DFT results

Ir0.375Ti0.625O2 (Pbca), random solid solution | r2SCAN | mixing energy 38.5 meV atom⁻¹ | symmetric Margules parameter W 0.492 eV per shared site | spin magnetisation per atom 0.00 μB/atom | density 6.77 g/cm3 | excess volume relative to Vegard's law 0.1 %
Ag1.083Cu1.917PSe4 (Pmn2_1), random solid solution | r2SCAN | mixing energy 15.6 meV atom⁻¹ | symmetric Margules parameter W 0.181 eV per shared site | density 5.56 g/cm3 | excess volume relative to Vegard's law 0.3 %
LaLu0.25Sc0.75O3 (Pnma), random alloy | r2SCAN | mixing energy 5.7 meV atom⁻¹ | symmetric Margules parameter W 0.151 eV per shared site | density 6.43 g/cm3 | excess volume relative to Vegard's law 0.1 %
B0.033In0.967N (P6_3mc), random solid solution | r2SCAN | mixing energy 48.7 meV atom⁻¹ | symmetric Margules parameter W 3.022 eV per shared site | density 6.87 g/cm3 | excess volume relative to Vegard's law -0.1 %
LaPd2Ga0.5Sb1.5 (P4/nmm), random solid solution | r2SCAN | mixing energy -3.4 meV atom⁻¹ | symmetric Margules parameter W -0.046 eV per shared site | density 8.54 g/cm3 | excess volume relative to Vegard's law 0.2 %
Ni3Si0.25Fe0.75 (Pm-3m), random solid solution | r2SCAN | mixing energy 14.3 meV atom⁻¹ | symmetric Margules parameter W 0.305 eV per shared site | spin magnetisation per atom 1.06 μB/atom | density 8.68 g/cm3 | excess volume relative to Vegard's law 0.2 %
BeSe0.754Te0.246 (F-43m), random solid solution | r2SCAN | mixing energy 27.6 meV atom⁻¹ | symmetric Margules parameter W 0.298 eV per shared site | density 4.49 g/cm3 | excess volume relative to Vegard's law 0.2 %
AlP0.509Sb0.491 (F-43m), random solid solution | r2SCAN+rVV10 | mixing energy 55.2 meV atom⁻¹ | symmetric Margules parameter W 0.442 eV per shared site | density 3.50 g/cm3 | excess volume relative to Vegard's law -0.6 %